Simulation summary

According to r2SCAN+U, rhombohedral Al<sub>2</sub>NiGeO<sub>6</sub> (R3) has a volume of the conventional unit cell (hexagonal axes) of 270.3 Å³, a number of atoms in the cell of 30 and a volume per atom of 9.010 Å³.
According to PBE+D3(BJ), boehmite (HAlO<sub>2</sub>) (Cmc2<sub>1</sub>) has a unit cell volume of 127.5 Å³, a number of formula units Z of 4 and a volume per atom of 7.966 Å³.
At the vdW-DF3-opt1 level, orthorhombic GeSiO<sub>4</sub> (Cmmm) shows a volume of the conventional unit cell of 102.8 Å³ and a number of formula units Z of 2.
At the BEEF-vdW level, cubic NiSi (Fm-3m) shows a volume of the conventional unit cell of 107.3 Å³, a number of atoms in the cell of 8 and a volume per atom of 13.41 Å³.
At the PBEsol+D3 level, monoclinic CdZn<sub>3</sub>STe<sub>3</sub> (Cm) shows a cell volume (16 atoms) of 427.7 Å³.
According to r2SCAN+rVV10, rhombohedral V<sub>3</sub>MgO<sub>6</sub> (R3) has a cell volume (hexagonal axes) of 294.3 Å³ and a number of formula units Z of 3.
At the rev-vdW-DF2 level, tetragonal PtThSi (I4<sub>1</sub>md) shows a cell volume (Z = 4) of 254.6 Å³.
At the MACE-MPA-0 (machine-learned potential) level, monoclinic VLuO<sub>4</sub> (P2/c) shows a conventional cell volume (12 atoms) of 135.2 Å³.
According to SevenNet-l3i5 (machine-learned potential), rhombohedral Zr<sub>3</sub>N<sub>2</sub> (R-3c) has a cell volume (hexagonal axes, 30 atoms) of 441.0 Å³.
According to HSE06, tetragonal Ni<sub>6</sub>PdW (P4/mmm) has a cell volume V of 92.78 Å³ and a number of formula units Z of 1.
At the r2SCAN level, pyrite PtN<sub>2</sub> shows a unit cell volume of 112.0 Å³ and a number of atoms in the cell of 12.
At the PET-OMAD-S+D3(BJ) (machine-learned potential) level, orthorhombic LaPSe (Pnma) shows a volume of the unit cell of 558.6 Å³ and a number of atoms in the cell of 24.
At the PBEsol level, Sn2Si3Ge5 (C2) shows a unit cell volume of 476.4 Å³ and a number of atoms in the cell of 20.
At the r2SCAN level, orthorhombic Hg<sub>2</sub>MoO<sub>6</sub>Se (Pbcm) shows a unit cell volume of 631.6 Å³, a number of formula units Z of 4 and a volume per atom of 15.79 Å³.
At the r2SCAN level, La2SbS5Br (Pnma) shows a cell volume (36 atoms) of 890.3 Å³.
At the r2SCAN+rVV10 level, monoclinic ZrPm<sub>2</sub>Cs<sub>2</sub>Se<sub>6</sub> (C2/m) shows a volume of the conventional unit cell of 753.9 Å³ and a number of atoms in the cell of 22.
At the HSE06 level, trigonal ZnHgMg<sub>4</sub>O<sub>6</sub> (P-3m1) shows a unit cell volume of 122.0 Å³ and a number of atoms in the cell of 12.
According to SCAN, rhombohedral KNbO3 (R3m) has a unit cell volume (hexagonal axes, Z = 3) of 198.0 Å³ and a volume per atom of 13.20 Å³.
At the MACE-MPA-0 (machine-learned potential) level, monoclinic GaAlCu<sub>2</sub>SeTe<sub>3</sub> (Cm) shows a conventional cell volume of 859.9 Å³, a number of formula units Z of 4 and a volume per atom of 26.87 Å³.
According to PBEsol, trigonal InTl<sub>7</sub>Te<sub>4</sub> (P3m1) has a unit cell volume (12 atoms) of 396.8 Å³.
At the PBEsol level, CdPbSn2S3Se (Pm) shows a unit cell volume (8 atoms) of 193.3 Å³.
According to PBE, Cs2AuInI6 (Pmn21) has a volume of the conventional unit cell (Z = 2) of 932.1 Å³ and a volume per atom of 46.61 Å³.
At the PET-OMat-S (machine-learned potential) level, NiAs (F-43m) shows a unit cell volume of 147.4 Å³ and a number of atoms in the cell of 8.
According to LDA, orthorhombic Ga<sub>2</sub>Al<sub>2</sub>P<sub>3</sub>As (Amm2) has a volume of the conventional unit cell (16 atoms) of 330.0 Å³ and a volume per atom of 20.62 Å³.